DFT results

compound & space group & method & K$_0$ [GPa] \\
\hline
PbCu$_4$(AsO$_4$)$_3$ & P$\bar{1}$ & r²SCAN & 81 \\